{"formula": "rhombohedral Dy6 O12 Sb1", "sg": "R-3", "xc": "HSE06 hybrid DFT", "remark": "4f levels left out", "theoretical band gap [eV]": 0.00}
{"formula": "tetragonal Ag1 Cu2 I4", "sg": "P-42m", "xc": "r2SCAN+rVV10", "theoretical band gap [eV]": 0.00}